Simulation summary

PbNiLa (P6<sub>3</sub>/mmc) was studied in r2SCAN, where its maximum on-site magnetic moment equals 0.38 μ_B, its μ<sub>0M</sub> equals 0.10 T, its absolute value of the spin polarization at E<sub>F</sub> equals 27 % and its ferromagnetic stabilization energy relative to the lowest competing magnetic order equals 5 meV per magnetic atom.
Within r2SCAN+rVV10, Cu<sub>2</sub>Cs<sub>7</sub>Cl<sub>11</sub> (Pmm2) is found to have a maximum on-site magnetic moment of 0.58 μ_B, a μ<sub>0M</sub> of 0.00 T and a ferromagnetic stabilization energy relative to the lowest competing magnetic order of -1 meV per magnetic atom.
VCrCa<sub>2</sub>O<sub>6</sub> (Ima2) was studied in r2SCAN+U, where its maximum on-site magnetic moment equals 2.31 μ_B, its μ<sub>0M</sub> equals 0.00 T and its ferromagnetic stabilization energy relative to the lowest competing magnetic order equals -98 meV per magnetic atom.
Within r2SCAN, CaCu3Rh4O12 (Im-3) is found to have a maximum on-site magnetic moment of 0.16 μ_B, a μ<sub>0M</sub> of 0.06 T and an absolute value of the spin polarization at E<sub>F</sub> of 98 %.
Within PBE, MnK<sub>4</sub>AsCl<sub>3</sub> (P4/nmm) is found to have a maximum on-site magnetic moment of 2.19 μ_B and a μ<sub>0M</sub> of 0.09 T.
Co2Pd2Be3Al (P4/mmm) was studied in r2SCAN, where its maximum on-site magnetic moment equals 0.57 μ_B, its μ<sub>0M</sub> equals 0.00 T, its absolute value of the spin polarization at E<sub>F</sub> equals 0.0 % and its ferromagnetic stabilization energy relative to the lowest competing magnetic order equals -9 meV per magnetic atom.
MnTlTe<sub>2</sub> (I-4m2) was studied in r2SCAN, where its maximum on-site magnetic moment equals 4.14 μ_B, its μ<sub>0M</sub> equals 0.36 T, its absolute value of the spin polarization at E<sub>F</sub> equals 100 % and its ferromagnetic stabilization energy relative to the lowest competing magnetic order equals 27 meV per magnetic atom.
AlFe<sub>2</sub>O<sub>4</sub> spinel (Fd-3m) was studied in r2SCAN, where its maximum on-site magnetic moment equals 3.75 μ_B, its μ<sub>0M</sub> equals 1.49 T, its absolute value of the spin polarization at E<sub>F</sub> equals 100 % and its ferromagnetic stabilization energy relative to the lowest competing magnetic order equals 22 meV per magnetic atom.
KCoF4 (P4/mbm) was studied in r2SCAN+U, where its maximum on-site magnetic moment equals 3.10 μ_B, its μ<sub>0M</sub> equals 0.00 T and its ferromagnetic stabilization energy relative to the lowest competing magnetic order equals -79 meV per magnetic atom.
MnMgF<sub>4</sub> (P2/c) was studied in r2SCAN+U+rVV10 (remark: the magnetic order is undecided), where its maximum on-site magnetic moment equals 4.25 μ_B, its μ<sub>0M</sub> equals 0.00 T and its ferromagnetic stabilization energy relative to the lowest competing magnetic order equals 0.0 meV per magnetic atom.
Na3CrCl5 (Cmmm) was studied in r2SCAN+U+rVV10, where its maximum on-site magnetic moment equals 3.36 μ_B, its μ<sub>0M</sub> equals 0.00 T and its ferromagnetic stabilization energy relative to the lowest competing magnetic order equals -112 meV per magnetic atom.
Within r2SCAN+U+rVV10, MnCl<sub>2</sub> (P4<sub>2</sub>/mnm) is found to have a maximum on-site magnetic moment of 4.47 μ_B, a μ<sub>0M</sub> of 0.00 T and a ferromagnetic stabilization energy relative to the lowest competing magnetic order of -34 meV per magnetic atom.
Within r2SCAN, V<sub>3</sub>La<sub>2</sub>O<sub>9</sub> (P4/mmm) is found to have a maximum on-site magnetic moment of 0.87 μ_B, a μ<sub>0M</sub> of 0.05 T, an absolute value of the spin polarization at E<sub>F</sub> of 20 % and a ferromagnetic stabilization energy relative to the lowest competing magnetic order of -5 meV per magnetic atom.
CoSbO4 (Cmm2) was studied in r2SCAN+U, where its maximum on-site magnetic moment equals 3.03 μ_B.
VLiO<sub>2</sub> (I4<sub>1</sub>/amd) was studied in r2SCAN+U, where its maximum on-site magnetic moment equals 1.51 μ_B and its μ<sub>0M</sub> equals 0.00 T.
K2FeF5 (Pnma) was studied in r2SCAN+U, where its maximum on-site magnetic moment equals 4.02 μ_B, its μ<sub>0M</sub> equals 0.00 T and its ferromagnetic stabilization energy relative to the lowest competing magnetic order equals -36 meV per magnetic atom. In the lab, K2FeF5 (Pna21) shows an ordered moment of 3 μB (for Fe, neutron diffraction).
Nb<sub>2</sub>MnS<sub>4</sub> (C2) was studied in r2SCAN+rVV10, where its maximum on-site magnetic moment equals 3.94 μ_B, its μ<sub>0M</sub> equals 0.31 T, its absolute value of the spin polarization at E<sub>F</sub> equals 52 % and its ferromagnetic stabilization energy relative to the lowest competing magnetic order equals 27 meV per magnetic atom.
UMnSbN (P4/nmm) was studied in r2SCAN+rVV10, where its maximum on-site magnetic moment equals 3.91 μ_B, its μ<sub>0M</sub> equals 0.00 T, its absolute value of the spin polarization at E<sub>F</sub> equals 0.0 % and its ferromagnetic stabilization energy relative to the lowest competing magnetic order equals -107 meV per magnetic atom.
MnK<sub>4</sub>O<sub>3</sub>I<sub>2</sub> (C2/m) was studied in r2SCAN, where its maximum on-site magnetic moment equals 2.41 μ_B, its μ<sub>0M</sub> equals 0.00 T and its ferromagnetic stabilization energy relative to the lowest competing magnetic order equals -157 meV per magnetic atom.
Gd<sub>3</sub>BrCl<sub>5</sub> (P-3m1) was studied in r2SCAN+rVV10, where its maximum on-site magnetic moment equals 7.30 μ_B and its μ<sub>0M</sub> equals 1.17 T.
MnF2 (P-31m) was studied in r2SCAN+U, where its maximum on-site magnetic moment equals 4.30 μ_B, its μ<sub>0M</sub> equals 0.50 T and its ferromagnetic stabilization energy relative to the lowest competing magnetic order equals -21 meV per magnetic atom. Measurements on MnF2 (rutile, P42/mnm) find an ordered moment of 5 μB (for Mn).
Ti<sub>3</sub>FeRbO<sub>8</sub> (Cm) was studied in r2SCAN+U, where its maximum on-site magnetic moment equals 3.97 μ_B, its μ<sub>0M</sub> equals 0.00 T and its ferromagnetic stabilization energy relative to the lowest competing magnetic order equals -3 meV per magnetic atom.
NiMn<sub>2</sub>Li<sub>3</sub>P<sub>3</sub> (P4/nmm) was studied in r2SCAN, where its maximum on-site magnetic moment equals 3.78 μ_B, its μ<sub>0M</sub> equals 0.00 T, its absolute value of the spin polarization at E<sub>F</sub> equals 0.0 % and its ferromagnetic stabilization energy relative to the lowest competing magnetic order equals -562.3 meV per magnetic atom.
Within r2SCAN+U, TaFe<sub>3</sub>Ca<sub>4</sub>O<sub>12</sub> (P-1) is found to have a maximum on-site magnetic moment of 3.94 μ_B, a μ<sub>0M</sub> of 0.67 T and a ferromagnetic stabilization energy relative to the lowest competing magnetic order of 6 meV per magnetic atom.